Computed values

When triclinic H$_{20}$Si$_{17}$O$_{7}$F$_{14}$ (No. 1) is calculated with r²SCAN+rVV10, the unit cell volume (58 atoms) is 839.3 Å³ and the volume per atom is 14.47 Å³.